compound  symmetry  experimental value  functional  calculated energy band gap [eV]
UAs2O6  C2/m, #12  -  HSE  3.08
BaZnSn4  Cmcm, #63  -  r²SCAN  0.00
Ba4YbMn3O12  R-3m, #166  -  r2SCAN+U  0.00
C15H10O3  Cc, #9  -  HSE  2.96
AgCoInF6  P-31c, #163  -  HSE  3.39
wurtzite mercury selenide  -  HgSe (F-43m): band gap = 0.0 eV (zero-gap material)  r²SCAN  0.00
Ca2Pd4GaSn3  P-4m2, #115  -  r²SCAN  0.00
SiO2  Ama2  SiO2 (hexagonal, P3121): band gap = 8.9 eV (direct)  r2SCAN0  8.56